With DFT-r2SCAN, we obtain for Fe6CoGe (space group #160) a net spin moment of 2.15 Bohr magnetons per atom. Calculations on the interface of AlAsP (P content 87.5%) with GaP, pseudomorphic on In0.125Ga0.875P(001) with HSE06 with spin–orbit coupling yield a CBO (GaP relative to AlAs0.125P0.875) of 0.458 eV, a VBO (AlAs0.125P0.875 relative to GaP) of -0.555 eV, a computed bandgap of AlAs0.125P0.875 of 2.17 eV and a computed bandgap of GaP of 2.07 eV. Calculations on ScRhAl5 (space group #123) with DFT-r2SCAN yield an orbital-resolved DOS at E_F for Sc 3d (eV⁻¹ per Sc atom) of 0.57, an orbital-resolved DOS at E_F for Rh 4d (eV⁻¹ per Rh atom) of 0.28 and an orbital-resolved DOS at E_F for Al 3p (eV⁻¹ per Al atom) of 0.20. Calculations on crystalline Zr3W/a-ZrO2 with r2SCAN with HSE06 band edges (remark: a learned potential made the glass; doubtful) yield a p-type Schottky barrier of 4.205 eV. With r2SCAN+rVV10, we obtain for AuTaSe (space group #9) (remark: the magnetic order is undecided) a maximum on-site magnetic moment of 0.42 μB, a magnetisation μ_0M of 0.04 T, a modulus of the electron spin polarization P(E_F) of 12 % and a ferromagnetic stabilization energy relative to the lowest competing magnetic order of 1 meV per magnetic atom. With DFT-r2SCAN, we obtain for Cu2O(AsO4) (space group Pc) a bulk/shear modulus ratio of 1.90, a speed of longitudinal sound waves of 5.06 km s⁻¹, a transverse acoustic velocity of 2.81 km s⁻¹, an average sound speed v_avg of 3.13 km s⁻¹, a Debye temperature T_D of 404 K and a κ_ph,min of 1.1 W/m·K. Calculations on Sc4Nb5C4N5 (space group #164) with DFT-r2SCAN yield a ρ_ph(300 K) along the best-conducting direction (r2SCAN) of 62.47 μΩ-cm, a r2SCAN electrical resistivity anisotropy ratio (max/min) of 1.83, a r2SCAN electron-phonon resistivity at 77 K in the Ziman approximation of 10.75 μΩ-cm, a r2SCAN relative temperature coefficient of the electron-phonon resistivity, d(ln ρ)/dT, at 300 K of 0.392 % per K, a Drude mean free time of electrons at 300 K from the r2SCAN functional of 4.4 fs and a r2SCAN plasma frequency of 3.90 eV. Calculations on CsLiAmO3 (space group #63) with DFT-r2SCAN yield a Bader volume averaged over Cs sites of 33.7 Å3, a Bader volume averaged over Li sites of 2.9 Å3, a Bader volume averaged over Am sites of 16.7 Å3 and a Bader volume averaged over O sites of 16.5 Å3. Calculations on the (010) surface of AgPS (space group Pnma) (ending in AgPS over AgPS) with DFT-r2SCAN yield a surface formation energy of 0.41 J m-2. Calculations on BaHOI (space group P63mc) with DFT-PBEsol yield a softest optical mode frequency at q = 0 (negative if unstable) of 15.14 cm^-1, a direction-averaged optical dielectric constant of 3.549, a n_∞ (orientational average) of 1.884 and an extraordinary minus ordinary refractive index of 0.021. Calculations on V2CO (space group I41/amd) with DFT-PBEsol yield a softest optical mode frequency at q = 0 (negative if unstable) of -52.24 cm^-1. With DFT-r2SCAN, we obtain for TiNbZn (space group P4/nmm) a bandwidth of hyperbolic dispersion of 0.00 eV and an average interband contribution to Im(ε) in the 800–2500 nm range of 54.